formula, space group, functional, result
CoHfB4, No. 65, r²SCAN, volumetric mass density 9.08 g cm⁻³; ΔE vs. competing phases 24 meV/atom; cohesive energy Ec 6.58 eV/atom; total DOS at the Fermi energy 0.34 per eV per atom
Ti2InN, P63/mmc, r²SCAN+rVV10, α_sol (flat surface) 46 %; quasi-static Q_LSPR (−ε1/ε2) at 633 nm 0.00; reflectance (633 nm) 54 %
Sc2AlB2, P63/mmc, r²SCAN+rVV10, volume per atom 14.2 A^3/atom
Ni2Ti2ZrSc, No. 26, r²SCAN, α_sol (flat surface) 44 %; quasi-static Q_LSPR (−ε1/ε2) at 633 nm 0.00; reflectance (633 nm) 52 %; luminous transmittance in daylight (10 nm film) 24 %; polarization-dependent reflectance difference (633 nm) 6 points; imaginary part of the interband dielectric function averaged over 800–2500 nm 39.5